{"compound": "ordered Hf0.5Zr4.5Sn", "space_group": "P4/mmm", "method": "DFT-r2SCAN", "PDOS(E_F) of hafnium 5d orbitals per eV per atom of Hf": 0.90, "PDOS(E_F) of zirconium 4d orbitals per eV per atom of Zr": 1.13, "PDOS(E_F) of tin 5s orbitals per eV per atom of Sn": 0.022, "PDOS(E_F) of tin 5p orbitals per eV per atom of Sn": 0.29}
{"compound": "intermetallic Ca3Ga3Al", "space_group": "C2/m", "method": "DFT-r2SCAN", "PDOS(E_F) of calcium 3d orbitals per eV per atom of Ca": 0.40, "PDOS(E_F) of gallium 4s orbitals per eV per atom of Ga": 0.031, "PDOS(E_F) of gallium 4p orbitals per eV per atom of Ga": 0.60, "PDOS(E_F) of aluminum 3p orbitals per eV per atom of Al": 0.20}
{"compound": "Eu4PdPt3", "space_group": "Pmm2", "method": "DFT-r2SCAN", "PDOS(E_F) of europium 5d orbitals per eV per atom of Eu": 0.13, "PDOS(E_F) of europium 4f orbitals per eV per atom of Eu": 2.08, "PDOS(E_F) of palladium 4d orbitals per eV per atom of Pd": 0.10, "PDOS(E_F) of platinum 5d orbitals per eV per atom of Pt": 0.14}
{"compound": "intermetallic Mg2CoNi2Zn5", "space_group": "P4/mbm", "method": "DFT-r2SCAN", "PDOS(E_F) of cobalt 3d orbitals per eV per atom of Co": 0.39, "PDOS(E_F) of nickel 3d orbitals per eV per atom of Ni": 0.43, "PDOS(E_F) of zinc 3d orbitals per eV per atom of Zn": 0.006}
{"compound": "IrGe2 (iridium germanide)", "space_group": "I4/mcm", "method": "DFT-r2SCAN", "PDOS(E_F) of iridium 5d orbitals per eV per atom of Ir": 0.35, "PDOS(E_F) of germanium 4s orbitals per eV per atom of Ge": 0.054, "PDOS(E_F) of germanium 4p orbitals per eV per atom of Ge": 0.19}
{"compound": "intermetallic BaAg2In9", "space_group": "P6/mmm", "method": "DFT-r2SCAN", "PDOS(E_F) of barium 5d orbitals per eV per atom of Ba": 0.52, "PDOS(E_F) of silver 4d orbitals per eV per atom of Ag": 0.091, "PDOS(E_F) of indium 5s orbitals per eV per atom of In": 0.16, "PDOS(E_F) of indium 5p orbitals per eV per atom of In": 0.36}
{"compound": "YW2Si2 (yttrium tungsten silicide)", "space_group": "I4/mmm", "method": "DFT-r2SCAN", "PDOS(E_F) of yttrium 4d orbitals per eV per atom of Y": 0.49, "PDOS(E_F) of tungsten 5d orbitals per eV per atom of W": 1.10, "PDOS(E_F) of silicon 3p orbitals per eV per atom of Si": 0.13}
{"compound": "BaRuSnP (barium ruthenium tin phosphide)", "space_group": "P4/nmm", "method": "r2SCAN+rVV10", "PDOS(E_F) of barium 5d orbitals per eV per atom of Ba": 0.28, "PDOS(E_F) of ruthenium 4d orbitals per eV per atom of Ru": 0.25, "PDOS(E_F) of tin 5s orbitals per eV per atom of Sn": 0.051, "PDOS(E_F) of tin 5p orbitals per eV per atom of Sn": 0.56, "PDOS(E_F) of phosphorus 3p orbitals per eV per atom of P": 0.13}
{"compound": "intermetallic Ni2Cu3Au4", "space_group": "C2/m", "method": "DFT-r2SCAN", "PDOS(E_F) of nickel 3d orbitals per eV per atom of Ni": 0.96, "PDOS(E_F) of copper 3d orbitals per eV per atom of Cu": 0.10, "PDOS(E_F) of gold 5d orbitals per eV per atom of Au": 0.10}
{"compound": "intermetallic CaY3Rh4", "space_group": "P4/mmm", "method": "DFT-r2SCAN", "PDOS(E_F) of calcium 3d orbitals per eV per atom of Ca": 0.16, "PDOS(E_F) of yttrium 4d orbitals per eV per atom of Y": 0.33, "PDOS(E_F) of rhodium 4d orbitals per eV per atom of Rh": 0.30}
{"compound": "BaPdCuSi (barium palladium copper silicide)", "space_group": "R3m", "method": "DFT-r2SCAN", "PDOS(E_F) of barium 5d orbitals per eV per atom of Ba": 0.42, "PDOS(E_F) of palladium 4d orbitals per eV per atom of Pd": 0.24, "PDOS(E_F) of copper 3d orbitals per eV per atom of Cu": 0.13, "PDOS(E_F) of silicon 3p orbitals per eV per atom of Si": 0.53}
{"compound": "intermetallic Ca2Ni15Zn2", "space_group": "R-3m", "method": "DFT-r2SCAN", "PDOS(E_F) of calcium 3d orbitals per eV per atom of Ca": 0.16, "PDOS(E_F) of nickel 3d orbitals per eV per atom of Ni": 1.09, "PDOS(E_F) of zinc 3d orbitals per eV per atom of Zn": 0.013}
{"compound": "NiCr11S16 (nickel chromium sulfide)", "space_group": "C2/m", "method": "DFT-r2SCAN", "PDOS(E_F) of nickel 3d orbitals per eV per atom of Ni": 0.64, "PDOS(E_F) of chromium 3d orbitals per eV per atom of Cr": 0.33, "PDOS(E_F) of sulfur 3p orbitals per eV per atom of S": 0.083}
{"compound": "Sr3In2Ga4", "space_group": "C2/m", "method": "DFT-r2SCAN", "PDOS(E_F) of strontium 4d orbitals per eV per atom of Sr": 0.43, "PDOS(E_F) of indium 5s orbitals per eV per atom of In": 0.008, "PDOS(E_F) of indium 5p orbitals per eV per atom of In": 0.48, "PDOS(E_F) of gallium 4s orbitals per eV per atom of Ga": 0.008, "PDOS(E_F) of gallium 4p orbitals per eV per atom of Ga": 0.34}
{"compound": "VZn", "space_group": "Cmme", "method": "DFT-r2SCAN", "PDOS(E_F) of vanadium 3d orbitals per eV per atom of V": 0.78, "PDOS(E_F) of zinc 3d orbitals per eV per atom of Zn": 0.010}
{"compound": "Gd2RhAl3", "space_group": "P63/mmc", "method": "DFT-r2SCAN", "PDOS(E_F) of gadolinium 5d orbitals per eV per atom of Gd": 0.47, "PDOS(E_F) of gadolinium 4f orbitals per eV per atom of Gd": 0.025, "PDOS(E_F) of rhodium 4d orbitals per eV per atom of Rh": 0.40, "PDOS(E_F) of aluminum 3p orbitals per eV per atom of Al": 0.21}